First-principles data

| compound | space group | method | result |
|---|---|---|---|
| cubic MoNi2 | No. 227 | DFT-LDA | volume of the unit cell (Z = 8) 276.3 Å³ |
| monoclinic AlB3SbAs3 | No. 6 | GGA-PBEsol | cell volume (Z = 1) 134.1 Å³ |
| hexagonal Nb4GeSiN2 | No. 187 | GGA-PBEsol | unit cell volume 109.1 Å³; number of formula units Z 1 |
| CaMnO4 | I41/a | r2SCAN meta-GGA | volume of the conventional unit cell 292.8 Å³; number of atoms in the cell 24; volume per atom 12.20 Å³ |